DFT results

When HfPd<sub>3</sub>Al<sub>2</sub> (P-3m1) is calculated with r2SCAN meta-GGA, the energy above hull is 35 meV/atom, the cohesive energy is 5.14 eV/atom, the states at Fermi level is 0.39 per eV per atom, the unenhanced Sommerfeld coefficient is 5.52 mJ/(mol K²), the density is 9.77 g/cm³ and the formation energy with spin-orbit coupling is -0.830 eV/atom.
When YRh<sub>2</sub>Zn<sub>2</sub> (P4/mbm) is calculated with r2SCAN meta-GGA, the energy above hull is 61 meV/atom, the cohesive energy is 4.16 eV/atom, the states at Fermi level is 0.24 per eV per atom, the unenhanced Sommerfeld coefficient is 2.85 mJ/(mol K²) and the density is 8.85 g/cm³.
We ran r2SCAN meta-GGA on AgNiS<sub>4</sub> (P2/c) and found that its energy above hull is 124 meV/atom, its cohesive energy is 3.35 eV/atom, its states at Fermi level is 0.70 per eV per atom, its unenhanced Sommerfeld coefficient is 9.90 mJ/(mol K²) and its density is 4.34 g/cm³.
We ran r2SCAN meta-GGA on La<sub>2</sub>CoIn (P4/mmm) and found that its energy above hull is 93 meV/atom, its cohesive energy is 4.03 eV/atom, its states at Fermi level is 0.62 per eV per atom, its unenhanced Sommerfeld coefficient is 5.84 mJ/(mol K²) and its density is 6.92 g/cm³.
We ran r2SCAN meta-GGA on ZrAgSn (P63mc) and found that its energy above hull is 96 meV/atom, its cohesive energy is 4.24 eV/atom, its states at Fermi level is 0.34 per eV per atom, its unenhanced Sommerfeld coefficient is 2.40 mJ/(mol K²), its density is 8.49 g/cm³ and its formation energy with spin-orbit coupling is -0.302 eV/atom.
When Sc<sub>4</sub>AgIn (C2/m) is calculated with r2SCAN meta-GGA, the energy above hull is 67 meV/atom, the cohesive energy is 3.84 eV/atom, the states at Fermi level is 0.48 per eV per atom, the unenhanced Sommerfeld coefficient is 6.78 mJ/(mol K²) and the density is 4.97 g/cm³.
When Mo6Mn6C (Fd-3m) is calculated with r2SCAN meta-GGA, the energy above hull is 76 meV/atom, the cohesive energy is 4.63 eV/atom, the states at Fermi level is 0.85 per eV per atom, the unenhanced Sommerfeld coefficient is 26.0 mJ/(mol K²) and the density is 8.80 g/cm³.
Experimentally, RhAs (Pnma) has a density of 9.72 g/cm³ (cherepanovite, natural mineral with minor Ru, Pt, Ni, calculated from X-ray cell). When RhAs (Pnma) is calculated with r2SCAN meta-GGA, the energy above hull is 23 meV/atom, the cohesive energy is 4.68 eV/atom, the states at Fermi level is 0.43 per eV per atom, the unenhanced Sommerfeld coefficient is 2.02 mJ/(mol K²) and the density is 9.46 g/cm³.
When DyCoGe (Pnma) is calculated with r2SCAN meta-GGA, the energy above hull is 17 meV/atom, the states at Fermi level is 0.45 per eV per atom, the unenhanced Sommerfeld coefficient is 3.18 mJ/(mol K²), the density is 9.22 g/cm³ and the net moment without 4f moments is 0.00 μB per formula unit.
When Ti<sub>5</sub>As<sub>2</sub>S (Pbam) is calculated with r2SCAN meta-GGA, the energy above hull is 37 meV/atom, the cohesive energy is 5.09 eV/atom, the states at Fermi level is 0.45 per eV per atom, the unenhanced Sommerfeld coefficient is 8.40 mJ/(mol K²) and the density is 5.61 g/cm³.
When K<sub>3</sub>Os<sub>2</sub>P<sub>3</sub> (P2<sub>1</sub>/m) is calculated with r2SCAN meta-GGA, the energy above hull is 0.0 meV/atom, the cohesive energy is 4.10 eV/atom, the states at Fermi level is 0.62 per eV per atom, the unenhanced Sommerfeld coefficient is 11.76 mJ/(mol K²), the density is 5.16 g/cm³ and the formation energy with spin-orbit coupling is -0.468 eV/atom.
When LaSnTe (P4/nmm) is calculated with r2SCAN+rVV10, the energy above hull is 49 meV/atom, the cohesive energy is 4.67 eV/atom, the states at Fermi level is 0.59 per eV per atom, the unenhanced Sommerfeld coefficient is 4.20 mJ/(mol K²), the density is 6.79 g/cm³ and the formation energy with spin-orbit coupling is -1.271 eV/atom.
We ran r2SCAN meta-GGA on LaNi<sub>2</sub>Cu (R-3m) and found that its energy above hull is 14 meV/atom, its cohesive energy is 4.51 eV/atom, its states at Fermi level is 0.63 per eV per atom, its unenhanced Sommerfeld coefficient is 5.92 mJ/(mol K²) and its density is 7.60 g/cm³.
We ran r2SCAN meta-GGA on Sr<sub>3</sub>Al<sub>3</sub>Si<sub>2</sub> (Cmcm) and found that its energy above hull is 45 meV/atom, its cohesive energy is 3.59 eV/atom, its states at Fermi level is 0.35 per eV per atom, its unenhanced Sommerfeld coefficient is 6.48 mJ/(mol K²) and its density is 3.10 g/cm³.
We ran r2SCAN meta-GGA on Zr<sub>2</sub>CoNi (P-1) and found that its energy above hull is 60 meV/atom, its cohesive energy is 5.52 eV/atom, its states at Fermi level is 0.85 per eV per atom, its unenhanced Sommerfeld coefficient is 8.00 mJ/(mol K²) and its density is 7.67 g/cm³.
When Cs3ScU2Se6 (C2/m) is calculated with r2SCAN+rVV10, the energy above hull is 11 meV/atom, the cohesive energy is 4.59 eV/atom, the states at Fermi level is 0.07 per eV per atom, the unenhanced Sommerfeld coefficient is 2.0 mJ/(mol K²), the density is 5.98 g/cm³ and the formation energy with spin-orbit coupling is -1.678 eV/atom.